Computed values

Crystal & Method & Remark & Result \\
\hline
I-42m Cu2CdSnTe4(101) on P31c Si3N4(10-10) & r2SCAN+rVV10 & - & interface separation energy 1.33 J/m2; shortest interfacial contact distance 2.11 Å; interface dipole barrier 0.98 eV \\
hexagonal Dy(10$\bar{1}$0) on orthorhombic GeSe(100), lattice match 3 & r2SCAN+rVV10 & this method failed a lab check: work of separation & interface separation energy 2.29 J/m2 \\